Compound & Space group & System & Method & Result \\
\hline
CaInSiH & P3m1, no. 156 & keeping the CaInGeH lattice & HSE06 hybrid DFT & avg. NN distance r$_{NN}$ 2.250 Å; Si-site bond length averaged over the 3 nearest neighbours 2.611 Å \\
RuCo$_{2}$Ni$_{2}$Al$_{5}$(11-20) slab & Cm, no. 8 & thickness t = 4.1 Å & r2SCAN meta-GGA & avg. NN distance r$_{NN}$ 2.470 Å; slab thickness between the outermost nuclei 2.210 Å; minimum atomic pair distance r$_{min}$ 2.449 Å \\
Pb3Sn3Se2Te4 & C2/m & +3% biaxial strain in the (010) plane, other dimensions held & r2SCAN meta-GGA & avg. NN distance r$_{NN}$ 3.068 Å; d$_{min}$(Se–first shell) 2.885 Å; distance from selenium to the furthest atom in its first coordination sphere 3.412 Å \\
NiSn$_{2}$(010) slab & Pnma, no. 62 & thickness t = 4.0 Å & r2SCAN meta-GGA & avg. NN distance r$_{NN}$ 2.504 Å; slab thickness between the outermost nuclei 2.335 Å; minimum atomic pair distance r$_{min}$ 2.422 Å \\
Mg4PdAu2 & R-3m & (0001) surface, 7.3 Å film & r2SCAN meta-GGA & avg. NN distance r$_{NN}$ 2.740 Å; slab thickness between the outermost nuclei 5.444 Å; minimum atomic pair distance r$_{min}$ 2.722 Å \\
Sc$_{6}$ZnSe$_{5}$(010) slab & C2/m, no. 12 & thickness t = 11.4 Å & r2SCAN meta-GGA & avg. NN distance r$_{NN}$ 2.641 Å; slab thickness between the outermost nuclei 9.871 Å; minimum atomic pair distance r$_{min}$ 2.507 Å \\
Fe$_{2}$Pd$_{5}$(001) slab & C2/c, no. 15 & thickness t = 10.5 Å & DFT (PBEsol) & avg. NN distance r$_{NN}$ 2.551 Å; slab thickness between the outermost nuclei 9.654 Å; minimum atomic pair distance r$_{min}$ 2.437 Å \\
TaRu$_{3}$Co$_{2}$Al$_{4}$(010) slab & Amm2, no. 38 & thickness t = 6.3 Å & DFT (PBEsol) & avg. NN distance r$_{NN}$ 2.514 Å; slab thickness between the outermost nuclei 4.372 Å; minimum atomic pair distance r$_{min}$ 2.428 Å \\
Sc$_{3}$Se$_{2}$S$_{2}$ & C2/m, no. 12 & ε$_{biax}$ = +3% in the (001) plane, all other strains zero & r2SCAN meta-GGA & avg. NN distance r$_{NN}$ 2.657 Å; d$_{min}$(S–first shell) 2.634 Å; distance from sulfur to the furthest atom in its first coordination sphere 2.688 Å \\
CuCd$_{2}$GaS$_{4}$ & I-4, no. 82 & keeping the CuHg$_{2}$GaS$_{4}$ lattice & r2SCAN meta-GGA & avg. NN distance r$_{NN}$ 2.368 Å; Cd-site bond length averaged over the 4 nearest neighbours 2.556 Å \\
Zr$_{3}$RuCd$_{2}$ & P4/mmm, no. 123 & keeping the Ti$_{3}$RuCd$_{2}$ lattice & r2SCAN meta-GGA & avg. NN distance r$_{NN}$ 2.798 Å; Zr-site bond distance averaged over the first neighbor shell 2.935 Å \\
IrCu & - & (110)-oriented film, thickness ≈ 8 Å, indexed as {110} in the underlying tetragonal cell, Ag substituted for the outermost Cu & DFT (PBEsol) & avg. NN distance r$_{NN}$ 2.543 Å; out-of-plane distance between the outermost atoms 6.436 Å; distance from a substituted site to the nearest host atom in the film 2.646 Å \\
LiNbO3-type LiTaO$_{3}$ & - & +3% uniaxial deformation along [0001], cell otherwise fixed & r2SCAN meta-GGA & avg. NN distance r$_{NN}$ 1.941 Å; d$_{min}$(Ta–first shell) 1.908 Å; distance from tantalum to the furthest atom in its first coordination sphere 2.105 Å \\
TaV$_{2}$C$_{2}$ & Immm, no. 71 & keeping the ZrV$_{2}$C$_{2}$ lattice & r2SCAN meta-GGA & avg. NN distance r$_{NN}$ 2.073 Å; Ta-site bond length averaged over the 4 nearest neighbours 2.246 Å \\
CuSnSbSe$_{3}$(001) slab & P2$_{1}$/m, no. 11 & thickness t = 8.7 Å & DFT (PBEsol) & avg. NN distance r$_{NN}$ 2.580 Å; slab thickness between the outermost nuclei 6.108 Å; minimum atomic pair distance r$_{min}$ 2.460 Å \\
InAl$_{3}$AsSb$_{3}$(010) slab & Cm, no. 8 & thickness t = 4.3 Å & HSE06 hybrid DFT & avg. NN distance r$_{NN}$ 2.542 Å; slab thickness between the outermost nuclei 3.014 Å; minimum atomic pair distance r$_{min}$ 2.395 Å \\
Hf$_{2}$SnSiO$_{8}$ & Cmm2, no. 35 & keeping the Hf$_{2}$SnTiO$_{8}$ lattice & r2SCAN meta-GGA & avg. NN distance r$_{NN}$ 1.953 Å; Si-site bond length averaged over the 6 nearest neighbours 1.866 Å \\
ZrHfSi & I4/mmm, no. 139 & keeping the ZrTiSi lattice & r2SCAN meta-GGA & avg. NN distance r$_{NN}$ 2.694 Å; Hf-site bond length averaged over the 8 nearest neighbours 2.719 Å \\
CsF$_{2}$ & I4/mmm, no. 139 & applied [110]–[001] shear of +3.6% & r2SCAN meta-GGA & avg. NN distance r$_{NN}$ 2.233 Å; d$_{min}$(Cs–first shell) 2.633 Å; distance from cesium to the furthest atom in its first coordination sphere 2.633 Å \\
Cs1 F6 Na1 Se1 & P312 & +2% (0001) biaxial strain, out-of-plane dimension fixed & r2SCAN meta-GGA & avg. NN distance r$_{NN}$ 2.118 Å; d$_{min}$(Cs–first shell) 3.052 Å; distance from cesium to the furthest atom in its first coordination sphere 3.052 Å \\
MgY3N & - & (10-10) film, about 8 Å thick ({211} on the underlying cubic axes), with La for the outermost Y & DFT (PBEsol) & avg. NN distance r$_{NN}$ 2.421 Å; out-of-plane distance between the outermost atoms 8.095 Å; distance from a substituted site to the nearest host atom in the film 2.094 Å \\
Zr$_{2}$InN & - & (11-20)-oriented film, roughly 10 angstroms thick, using the ordered phase's crystallographic axes, outermost indium atoms replaced by bismuth & DFT (PBEsol) & avg. NN distance r$_{NN}$ 2.417 Å; out-of-plane distance between the outermost atoms 8.643 Å; distance from a substituted site to the nearest host atom in the film 3.212 Å \\
Hg$_{4}$Cd$_{3}$Se$_{2}$Te$_{5}$ & R3m, no. 160 & keeping the Hg$_{4}$Zn$_{3}$Se$_{2}$Te$_{5}$ lattice & r2SCAN meta-GGA & avg. NN distance r$_{NN}$ 2.690 Å; Cd-site bond length averaged over the 4 nearest neighbours 2.707 Å \\
anatase TiO2 & I41/amd & +1.5% uniaxial strain along [100], other dimensions held & r2SCAN meta-GGA & avg. NN distance r$_{NN}$ 1.943 Å; d$_{min}$(Ti–first shell) 1.936 Å; distance from titanium to the furthest atom in its first coordination sphere 2.003 Å \\
Sc$_{6}$WO$_{12}$ & R-3, no. 148 & ε$_{biax}$ = +2.4% in the (0001) plane, all other strains zero & HSE06 hybrid DFT & avg. NN distance r$_{NN}$ 2.024 Å; d$_{min}$(O–first shell) 1.930 Å; distance from oxygen to the furthest atom in its first coordination sphere 2.271 Å \\
ZnNiSb$_{2}$ & P-3m1, no. 164 & keeping the AuNiSb$_{2}$ lattice & r2SCAN meta-GGA & avg. NN distance r$_{NN}$ 2.664 Å; Zn-site bond length averaged over the 8 nearest neighbours 2.843 Å \\
NiCu$_{5}$(010) slab & Amm2, no. 38 & thickness t = 7.5 Å & r2SCAN meta-GGA & avg. NN distance r$_{NN}$ 2.422 Å; slab thickness between the outermost nuclei 6.145 Å; minimum atomic pair distance r$_{min}$ 2.327 Å \\
ScTiIrNi(110) slab & F-43m, no. 216 & thickness t = 6.6 Å & r2SCAN meta-GGA & avg. NN distance r$_{NN}$ 2.597 Å; slab thickness between the outermost nuclei 4.840 Å; minimum atomic pair distance r$_{min}$ 2.474 Å \\
LuCd & - & (110) film, about 13 Å thick, with Pd for the outermost Cd & DFT (PBEsol) & avg. NN distance r$_{NN}$ 2.943 Å; out-of-plane distance between the outermost atoms 10.06 Å; distance from a substituted site to the nearest host atom in the film 2.718 Å \\
HfPt$_{2}$S$_{3}$Se$_{3}$ & Cm, no. 8 & keeping the TiPt$_{2}$S$_{3}$Se$_{3}$ lattice & rev-vdW-DF2 & avg. NN distance r$_{NN}$ 2.457 Å; Hf-site bond length averaged over the 6 nearest neighbours 2.568 Å \\
Cs$_{2}$PtF$_{6}$ & P-3m1, no. 164 & applied [1-100]–[11-20] shear of +1.5% & r2SCAN meta-GGA & avg. NN distance r$_{NN}$ 2.217 Å; d$_{min}$(Pt–first shell) 1.959 Å; distance from platinum to the furthest atom in its first coordination sphere 1.960 Å \\
InAl$_{5}$Sb$_{6}$ & Pm, no. 6 & ε$_{biax}$ = +1% in the (001) plane, all other strains zero & DFT (PBEsol) & avg. NN distance r$_{NN}$ 2.690 Å; d$_{min}$(Sb–first shell) 2.665 Å; distance from antimony to the furthest atom in its first coordination sphere 2.817 Å \\